GaCu2IrSc4 in R-3m by r²SCAN -> intraband plasma frequency 3.87 eV, square root of the mean-square Fermi velocity 4.29 ×10⁵ m/s, ρ_0λ product 14.7 ×10⁻¹⁶ Ω m², minimum unscreened plasma frequency 3.73 eV, maximum plasma frequency 3.93 eV, resistivity scaling figure of merit ρλ for the best axis 14.2 ×10⁻¹⁶ Ω m²
NiAs-type VP in P63/mmc by r²SCAN -> intraband plasma frequency 2.54 eV, square root of the mean-square Fermi velocity 2.94 ×10⁵ m/s, ρ_0λ product 24.9 ×10⁻¹⁶ Ω m², minimum unscreened plasma frequency 2.20 eV, maximum plasma frequency 3.09 eV, resistivity scaling figure of merit ρλ for the best axis 17.5 ×10⁻¹⁶ Ω m²
Zn3Ni2Sc3 in P-62m by r²SCAN -> intraband plasma frequency 3.69 eV, square root of the mean-square Fermi velocity 3.63 ×10⁵ m/s, ρ_0λ product 15.0 ×10⁻¹⁶ Ω m², minimum unscreened plasma frequency 2.86 eV, maximum plasma frequency 4.95 eV, resistivity scaling figure of merit ρλ for the best axis 9.85 ×10⁻¹⁶ Ω m²
Ru2SrP2 in I4/mmm by r²SCAN -> intraband plasma frequency 3.80 eV, square root of the mean-square Fermi velocity 5.72 ×10⁵ m/s, ρ_0λ product 20.4 ×10⁻¹⁶ Ω m², minimum unscreened plasma frequency 3.39 eV, maximum plasma frequency 3.99 eV, resistivity scaling figure of merit ρλ for the best axis 18.9 ×10⁻¹⁶ Ω m²
MnWNbTa in F-43m by r²SCAN -> intraband plasma frequency 5.53 eV, square root of the mean-square Fermi velocity 6.81 ×10⁵ m/s, ρ_0λ product 11.9 ×10⁻¹⁶ Ω m², spin polarization of the current -57 %
CuRu2La3 in P4/mmm by r²SCAN -> intraband plasma frequency 3.66 eV, square root of the mean-square Fermi velocity 5.42 ×10⁵ m/s, ρ_0λ product 21.4 ×10⁻¹⁶ Ω m², minimum unscreened plasma frequency 3.39 eV, maximum plasma frequency 3.78 eV, resistivity scaling figure of merit ρλ for the best axis 19.9 ×10⁻¹⁶ Ω m²
Bi4PtPdSr2 in Amm2 by r2SCAN+rVV10 -> intraband plasma frequency 3.86 eV, square root of the mean-square Fermi velocity 7.16 ×10⁵ m/s, ρ_0λ product 24.5 ×10⁻¹⁶ Ω m², minimum unscreened plasma frequency 2.35 eV, maximum plasma frequency 4.83 eV, resistivity scaling figure of merit ρλ for the best axis 16.5 ×10⁻¹⁶ Ω m²
CrMo2B2 in P4/mbm by r²SCAN -> intraband plasma frequency 2.84 eV, square root of the mean-square Fermi velocity 2.72 ×10⁵ m/s, ρ_0λ product 18.8 ×10⁻¹⁶ Ω m², minimum unscreened plasma frequency 2.73 eV, maximum plasma frequency 2.90 eV, resistivity scaling figure of merit ρλ for the best axis 17.5 ×10⁻¹⁶ Ω m²
InAuPd3 in Cmcm by r²SCAN -> intraband plasma frequency 5.48 eV, square root of the mean-square Fermi velocity 6.94 ×10⁵ m/s, ρ_0λ product 11.8 ×10⁻¹⁶ Ω m², minimum unscreened plasma frequency 5.33 eV, maximum plasma frequency 5.72 eV, resistivity scaling figure of merit ρλ for the best axis 10.5 ×10⁻¹⁶ Ω m²
Cr2W3V4 in C2/m by r²SCAN -> intraband plasma frequency 5.65 eV, square root of the mean-square Fermi velocity 4.73 ×10⁵ m/s, ρ_0λ product 8.07 ×10⁻¹⁶ Ω m², minimum unscreened plasma frequency 5.43 eV, maximum plasma frequency 5.97 eV, resistivity scaling figure of merit ρλ for the best axis 7.45 ×10⁻¹⁶ Ω m²
Pd3IrCa2As4 in P-4m2 by r²SCAN -> intraband plasma frequency 3.73 eV, square root of the mean-square Fermi velocity 4.62 ×10⁵ m/s, ρ_0λ product 18.2 ×10⁻¹⁶ Ω m², minimum unscreened plasma frequency 3.04 eV, maximum plasma frequency 4.03 eV, resistivity scaling figure of merit ρλ for the best axis 15.3 ×10⁻¹⁶ Ω m²
Sn3Au3Ca in P21/m by r²SCAN -> intraband plasma frequency 3.58 eV, square root of the mean-square Fermi velocity 5.60 ×10⁵ m/s, ρ_0λ product 23.1 ×10⁻¹⁶ Ω m², minimum unscreened plasma frequency 2.90 eV, maximum plasma frequency 4.03 eV, resistivity scaling figure of merit ρλ for the best axis 18.8 ×10⁻¹⁶ Ω m²
Pt3Ni8W in Pm by r²SCAN -> intraband plasma frequency 4.07 eV, square root of the mean-square Fermi velocity 3.02 ×10⁵ m/s, ρ_0λ product 10.7 ×10⁻¹⁶ Ω m², minimum unscreened plasma frequency 2.59 eV, maximum plasma frequency 5.38 eV, resistivity scaling figure of merit ρλ for the best axis 6.19 ×10⁻¹⁶ Ω m²
Ir3Te2Se6 in R-3 by r²SCAN -> intraband plasma frequency 2.35 eV, square root of the mean-square Fermi velocity 3.54 ×10⁵ m/s, ρ_0λ product 33.0 ×10⁻¹⁶ Ω m², minimum unscreened plasma frequency 1.71 eV, maximum plasma frequency 2.60 eV, resistivity scaling figure of merit ρλ for the best axis 27.3 ×10⁻¹⁶ Ω m²
Bi2AuSr4 in R-3m by r2SCAN+rVV10 -> intraband plasma frequency 2.54 eV, square root of the mean-square Fermi velocity 4.30 ×10⁵ m/s, ρ_0λ product 33.7 ×10⁻¹⁶ Ω m², minimum unscreened plasma frequency 2.53 eV, maximum plasma frequency 2.57 eV, resistivity scaling figure of merit ρλ for the best axis 32.7 ×10⁻¹⁶ Ω m²
PdCu2Ga3 in Pmc21 by r²SCAN -> intraband plasma frequency 5.60 eV, square root of the mean-square Fermi velocity 8.63 ×10⁵ m/s, ρ_0λ product 14.6 ×10⁻¹⁶ Ω m², minimum unscreened plasma frequency 4.41 eV, maximum plasma frequency 6.92 eV, resistivity scaling figure of merit ρλ for the best axis 11.1 ×10⁻¹⁶ Ω m²